Computed values

troilite (ferrous sulfide) [P-62c] by r²SCAN shifted to the HSE06 gap -> refractive index at long wavelengths 3.43, electronic permittivity 11.8, refractive index at 589 nm 4.18, birefringence at long wavelengths 0.039, birefringence at 589 nm 0.146, onset of direct absorption at 1 per μm 2.36 eV
orthorhombic MgFeF4 [Cmmm] by r²SCAN+U shifted to the HSE06 gap -> refractive index at long wavelengths 1.46, electronic permittivity 2.14, refractive index at 589 nm 1.47, birefringence at long wavelengths 0.018, birefringence at 589 nm 0.019, Abbe number 82
RhGeTe3 [R-3] by r²SCAN+rVV10 shifted to the HSE06 gap -> refractive index at long wavelengths 3.97, electronic permittivity 15.7, refractive index at 589 nm 4.30, birefringence at long wavelengths 0.545, birefringence at 589 nm 1.145, onset of direct absorption at 1 per μm 1.23 eV
orthorhombic Cs2Li2RhO4 [Immm] by r²SCAN shifted to the HSE06 gap -> refractive index at long wavelengths 2.10, electronic permittivity 4.42, refractive index at 589 nm 2.26, birefringence at long wavelengths 0.295, birefringence at 589 nm 0.427, onset of direct absorption at 1 per μm 2.65 eV
monoclinic Cs2Ho2PuS6 [C2/m] by r²SCAN+rVV10 shifted to the HSE06 gap -> refractive index at long wavelengths 2.14, electronic permittivity 4.58, refractive index at 589 nm 2.27, birefringence at long wavelengths 0.179, birefringence at 589 nm 0.278, onset of direct absorption at 1 per μm 2.26 eV
C12H20N2O2 [C2/c] by r²SCAN+rVV10 shifted to the HSE06 gap -> refractive index at long wavelengths 1.61, electronic permittivity 2.60, refractive index at 589 nm 1.63, birefringence at long wavelengths 0.075, birefringence at 589 nm 0.082, Abbe number 59
Eu2(C2O4)(HPO3)2·4H2O [P-1] by r²SCAN shifted to the HSE06 gap -> refractive index at long wavelengths 1.60, electronic permittivity 2.57, refractive index at 589 nm 1.64, birefringence at long wavelengths 0.105, birefringence at 589 nm 0.119, Abbe number 21
KGdP4O12 [P21] by r²SCAN shifted to the HSE06 gap -> refractive index at long wavelengths 1.57, electronic permittivity 2.47, refractive index at 589 nm 1.58, birefringence at long wavelengths 0.007, birefringence at 589 nm 0.008, Abbe number 94
rhombohedral MgWF6 [R-3] by r²SCAN+U shifted to the HSE06 gap -> refractive index at long wavelengths 1.53, electronic permittivity 2.33, refractive index at 589 nm 1.55, birefringence at long wavelengths 0.005, birefringence at 589 nm 0.027, onset of direct absorption at 1 per μm 2.20 eV
monoclinic Na2ScInS4 [P2/m] by r²SCAN shifted to the HSE06 gap -> refractive index at long wavelengths 2.35, electronic permittivity 5.54, refractive index at 589 nm 2.51, birefringence at long wavelengths 0.161, birefringence at 589 nm 0.232, onset of direct absorption at 1 per μm 2.80 eV
monoclinic Ca2ScTaN4 [P2/m] by r²SCAN shifted to the HSE06 gap -> refractive index at long wavelengths 2.87, electronic permittivity 8.22, refractive index at 589 nm 3.53, birefringence at long wavelengths 0.204, birefringence at 589 nm 0.339, onset of direct absorption at 1 per μm 1.98 eV
hexagonal Ca10V6O25 [P-6] by r²SCAN shifted to the HSE06 gap -> refractive index at long wavelengths 1.90, electronic permittivity 3.62, refractive index at 589 nm 1.95, birefringence at long wavelengths 0.015, birefringence at 589 nm 0.015, Abbe number 28
monoclinic C15H16N2OS [P2_1] by r²SCAN+rVV10 shifted to the HSE06 gap -> refractive index at long wavelengths 1.79, electronic permittivity 3.19, refractive index at 589 nm 1.83, birefringence at long wavelengths 0.101, birefringence at 589 nm 0.106, Abbe number 23
orthorhombic VAsO4 [Pnna] by r²SCAN shifted to the HSE06 gap -> refractive index at long wavelengths 2.40, electronic permittivity 5.78, refractive index at 589 nm 2.56, birefringence at long wavelengths 0.118, birefringence at 589 nm 0.118, onset of direct absorption at 1 per μm 2.93 eV
monoclinic C4H14Li2O12P4 [C2/c] by r²SCAN+rVV10 shifted to the HSE06 gap -> refractive index at long wavelengths 1.57, electronic permittivity 2.46, refractive index at 589 nm 1.58, birefringence at long wavelengths 0.046, birefringence at 589 nm 0.048, Abbe number 77
orthorhombic In2VO5 [Cmcm] by r²SCAN+U shifted to the HSE06 gap -> refractive index at long wavelengths 2.05, electronic permittivity 4.19, refractive index at 589 nm 2.12, birefringence at long wavelengths 0.052, birefringence at 589 nm 0.068, Abbe number 17
rhombohedral CsCrF6 [R-3m] by r²SCAN+U shifted to the HSE06 gap -> refractive index at long wavelengths 1.63, electronic permittivity 2.65, refractive index at 589 nm 1.67, birefringence at long wavelengths 0.008, birefringence at 589 nm 0.011, Abbe number 21
In2Te5(II) [C2/c] by r²SCAN+rVV10 shifted to the HSE06 gap -> refractive index at long wavelengths 3.51, electronic permittivity 12.3, refractive index at 589 nm 5.13, birefringence at long wavelengths 0.693, birefringence at 589 nm 2.282, onset of direct absorption at 1 per μm 1.67 eV
monoclinic MgZnBr4 [C2/m] by r²SCAN+rVV10 shifted to the HSE06 gap -> refractive index at long wavelengths 1.93, electronic permittivity 3.74, refractive index at 589 nm 1.98, birefringence at long wavelengths 0.039, birefringence at 589 nm 0.043, Abbe number 32
monoclinic Rb2Cu2ThTe4 [C2/m] by r²SCAN+rVV10 shifted to the HSE06 gap -> refractive index at long wavelengths 2.69, electronic permittivity 7.25, refractive index at 589 nm 3.14, birefringence at long wavelengths 0.265, birefringence at 589 nm 0.585, onset of direct absorption at 1 per μm 1.61 eV
monoclinic Na2AgOsCl8 [P2/m] by r²SCAN+rVV10 shifted to the HSE06 gap -> refractive index at long wavelengths 3.62, electronic permittivity 13.1, refractive index at 589 nm 1.95, birefringence at long wavelengths 2.847, birefringence at 589 nm 0.820, onset of direct absorption at 1 per μm 0.44 eV
triclinic C28H32MnN10O8 [P-1] by r²SCAN+rVV10 shifted to the HSE06 gap -> refractive index at long wavelengths 1.67, electronic permittivity 2.79, refractive index at 589 nm 1.70, birefringence at long wavelengths 0.122, birefringence at 589 nm 0.130, Abbe number 39
BaCuBr5 [C2/c] by r²SCAN+rVV10 shifted to the HSE06 gap -> refractive index at long wavelengths 2.94, electronic permittivity 8.67, refractive index at 589 nm 2.43, birefringence at long wavelengths 1.626, birefringence at 589 nm 1.713, onset of direct absorption at 1 per μm 1.15 eV
C11H9Cl2NO5 [P-1] by r²SCAN+rVV10 shifted to the HSE06 gap -> refractive index at long wavelengths 1.89, electronic permittivity 3.58, refractive index at 589 nm 2.06, birefringence at long wavelengths 0.536, birefringence at 589 nm 0.623, onset of direct absorption at 1 per μm 2.35 eV